Q: What does MS-PBEl give for trigonal Fe2Ga3 [P-3m1, no. 164] (remark: doubtful: it includes the strain energy of another functional's geometry)?
A: The E_form is -0.18 eV per atom.

Task: estimate the r2SCAN meta-GGA result for Zr2Pd2Cu [P4/mbm].
Answer: E_form -0.43 eV per atom